DFT results

Crystal  Symmetry  Case  Method  Remark  Result
Ag2InBS4  I-4, tetragonal  substitutional Si on the B site  HSE06 hybrid DFT  -  donor level (+/0) above E_v 2.12 eV; donor level (+/0) below E_c 0.03 eV
lithium niobate-type zinc metagermanate  -  Ge self-interstitial  DD-RSH-CAM  further charges may be stable  transition level (4+/2+) above E_v 3.73 eV; transition level (4+/2+) below E_c 1.22 eV; double donor level (2+/+) above E_v 3.94 eV; double donor level (2+/+) below E_c 1.02 eV; donor level (+/0) above E_v 4.38 eV; donor level (+/0) below E_c 0.58 eV